DFT results

compound & symmetry & system & functional & remark & result \\
\hline
BiK$_2$SbS$_2$Te$_2$ & Pm, No. 6 & SL with (m, n) = (3, 3) & PBEsol & - & mean separation ⟨d⟩ between bismuth and its 6 closest neighbors 2.986 Å; mean separation ⟨d⟩ between antimony and its 6 closest neighbors 2.930 Å \\
Al$_2$Cu$_2$Pd$_2$TiTa & P-4m2, No. 115 & - & WC & - & computed energy gap 0.00 eV \\
Sc$_2$Se$_3$O$_{10}$ & P2$_1$/c, No. 14 & - & r²SCAN & without LO-TO splitting & ω$_{max}$(Γ) 961 cm^-1 \\
Fe4Ni3 & P-1 & - & r²SCAN & - & plasma frequency ω$_p$ 5.88 eV; √⟨v_F²⟩ 4.63 ×10⁵ m/s; λ × ρ$_0$ 9.70 ×10⁻¹⁶ Ω m²; ω$_p$,min 5.71 eV; largest intraband plasma frequency 6.02 eV; ρλ along the most favorable axis 8.99 ×10⁻¹⁶ Ω m² \\
ScMn$_3$Bi$_4$O$_{12}$ & C2, No. 5 & - & r2SCAN+U shifted to the HSE06 gap & - & refractive index in the long-wavelength limit 2.45; high-frequency dielectric constant 6.01; n(589 nm) 2.69; optical anisotropy Δn in the long-wavelength limit 0.087; birefringence Δn at 589 nm 0.140; E$_{onset}$ (direct absorption, α = 1/μm) 2.37 eV \\
Rh$_2$YSi & P6$_3$/mmc, No. 194 & - & r²SCAN & - & bandwidth of hyperbolic dispersion 0.00 eV; chroma 4; color coordinate L* 81.3; a* (CIE 1976 L*a*b*) 0.00; color coordinate b* 4; lowest plasma energy E$_p$ over electric-field directions 1.82 eV \\
Zn$_4$CuPd$_3$ & P4/mmm, No. 123 & - & r²SCAN & - & plasma frequency ω$_p$ 6.89 eV; √⟨v_F²⟩ 9.87 ×10⁵ m/s; λ × ρ$_0$ 10.9 ×10⁻¹⁶ Ω m²; ω$_p$,min 6.67 eV; largest intraband plasma frequency 7.31 eV; ρλ along the most favorable axis 10.3 ×10⁻¹⁶ Ω m² \\
Sc$_4$GeAsS$_2$ & P2/m, No. 10 & - & r²SCAN & - & formation enthalpy -1.71 eV/atom \\
Li2SrNb2O7 & I4/mmm & +1% biaxial strain in the (001) plane, other dimensions held & GW (G0W0@PBE) & - & computed energy gap 2.98 eV \\
TiLa$_2$CaO$_6$ & R-3, No. 148 & - & r2SCAN+rVV10 & - & volume 13.4 A^3/atom \\
CuTiS2 & R3m & - & r²SCAN & - & V$_{zz}$ at the Cu nucleus -4.20 ×10²¹ V/m²; quadrupole asymmetry parameter for copper 0.00; unsigned quadrupole coupling constant (QCC) of Cu 22.3 MHz; max. NQR freq. (Cu) 11.2 MHz; V$_{zz}$ at the Ti nucleus -2.25 ×10²¹ V/m²; quadrupole asymmetry parameter for titanium 0.00 \\
Ta$_4$Ti & R-3m, No. 166 & - & PBEsol+SOC & - & electronic DOS in a window of about ±0.2 eV centered on the Fermi energy 1.516 states/eV per atom \\
V$_2$AlC(0001) on a BAs(110) substrate & - & - & r2SCAN+rVV10 & - & closest atomic contact across the interface 2.10 Å; interface dipole Δ 0.20 eV \\
Mg2Cd3Se5 & I-4m2 & Mg vacancy & r2SCAN+rVV10 with HSE06 band edges & - & charge-state transition level (1-/2-) referenced to the VBM 1.24 eV; charge-state transition level (1-/2-) under the CBM 1.01 eV \\
clinoenstatite (MgSiO3) & P21/c & interstitial N & r2SCAN, against HSE06's band edges & - & E$_C$ − E$_D$ 4.95 eV; defect acceptor level above the valence band edge 3.52 eV; deepest defect level measured from the nearest band edge 3.21 eV \\
RbKCdPb & Ama2 & - & r²SCAN & - & Pb 6s orbital occupancy per atom 1.8; Pb 6s-band center vs. VBM (occupied states) -8.03 eV; Pb 6p orbital occupancy per atom 3.9; Pb 6p-band center vs. VBM (occupied states) -1.03 eV \\
Bi2Te2S & Pnma & (100) surface & band alignment in G0W0 (on r2SCAN's bands) & - & ionisation energy of the most stable surface (G₀W₀) 5.64 eV; surface EA (G0W0) 4.64 eV \\
delta-VN & - & V 2p photoelectron line, reference: vanadium, in space group 229 & r²SCAN & - & binding energy with respect to E$_F$ 512.58 eV; chemical shift of the core level 0.48 eV; ΔBE (initial-state contribution) 1.08 eV; core-hole screening contribution to the binding energy shift -0.60 eV \\
Y2Si3O3N4 & P21 & - & r²SCAN & - & computed energy gap 3.78 eV \\
Co2NiRu5 & I4/mmm & - & r2SCAN+rVV10 & - & volume 12.4 A^3/atom \\
lithiowodginite (Ta$_3$LiO$_8$) & - & chlorine substituting for oxygen (Cl$_\text{O}$), 8f (0.15, 0.05, 0.06), growth conditions giving the lowest defect formation energy & r2SCAN with HSE06 band edges & - & midgap formation energy -0.17 eV \\
Rb2VSeS2 & C2/m & - & r2SCAN+rVV10 & - & V$_{zz}$ at the V nucleus 6.06 ×10²¹ V/m²; quadrupole asymmetry parameter for vanadium 0.54; unsigned quadrupole coupling constant (QCC) of V 7.62 MHz; max. NQR freq. (V) 1.58 MHz; V$_{zz}$ at the Se nucleus -3.57 ×10²¹ V/m²; quadrupole asymmetry parameter for selenium 0.54 \\
Cu3Ir4Sn2 & P-3m1 & on the lattice of Cu3Ir4Ge2 & r²SCAN & - & computed energy gap 0.00 eV \\
WYN$_3$ & C2/c, No. 15 & (010) surface plane & r²SCAN & - & E$_{surf}$ 1.26 J m⁻² \\